At the r2SCAN+rVV10 with HSE06 band edges level, a bilayer with hafnium nitride iodide on top of BiClTe shows a conduction band offset ΔE_c (positive if lower in BiClTe) of 0.552 eV.